Simulation summary

BaGe3O4 (space group P-62c), +1.6% biaxial strain in the (10-10) plane; HSE06 hybrid DFT; calculated lowest direct band-gap energy E_dir: 3.171 eV
Ta5AlC2 (tantalum aluminum carbide) (space group #187); WC; electronic density of states near the Fermi level (within about 0.2 eV): 0.560 states/eV per atom
In-Ga-Sn compound In2Ga4Sn (space group #65); r2SCAN meta-GGA; reflectance at a wavelength of 450 nm: 91 %; reflectance at a wavelength of 550 nm: 90 %; reflectance at a wavelength of 633 nm: 90 %; reflectance at a wavelength of 650 nm: 90 %
Ba4SeS3 (space group Cmmm); r²SCAN+rVV10; average QTAIM atomic volume of Ba: 28.0 Å3; average QTAIM atomic volume of Se: 41.8 Å3; average QTAIM atomic volume of S: 38.1 Å3
LiAg2Ga3O6 (lithium silver gallium oxide) (space group #12); r2SCAN meta-GGA; bulk modulus K: 147 GPa
SrCuSF (space group P4/nmm), (101) surface, ending in S over CuF, from the bulk band edges; HSE06 hybrid DFT; CBM depth below vacuum: 2.06 eV
Cd2SnSiAs4 (space group #82); HSE06 + spin-orbit coupling; intrinsic σ/τ at 600 K: 0.00057 ×10¹⁸ per Ω m s; intrinsic σ/τ at 900 K: 0.020 ×10¹⁸ per Ω m s
Sc-Ru-Co compound Sc3Ru2Co (space group #123), (110) surface plane, 8.9 Å slab; DFT (PBEsol); WF: 4.07 eV
Sr3Pd20Ge6 (strontium palladium germanide) (space group #225); r2SCAN meta-GGA; n(Pd 4d) per atom summed over filled states: 9.4; DOS-weighted average of E − EF over occupied Pd 4d states: -2.87 eV; n(Ge 4s) per atom summed over filled states: 1.3; DOS-weighted average of E − EF over occupied Ge 4s states: -9.81 eV; n(Ge 4p) per atom summed over filled states: 2.8; DOS-weighted average of E − EF over occupied Ge 4p states: -4.12 eV
Ca-Zn-Ga compound CaZnGa3 (space group #119); PET-MAD-S 1.6 (machine-learned potential); volume: 19.1 A^3/atom
Ba-In-Ga compound BaIn2Ga2 (space group #139), under an applied pressure of 2 GPa; r2SCAN meta-GGA; (V − V0)/V0: -3.781 %
Y-Sc-Ni compound YSc3Ni2 (space group #26); r2SCAN meta-GGA; reflectance at a wavelength of 450 nm: 49 %; reflectance at a wavelength of 550 nm: 49 %; reflectance at a wavelength of 633 nm: 53 %; reflectance at a wavelength of 650 nm: 53 %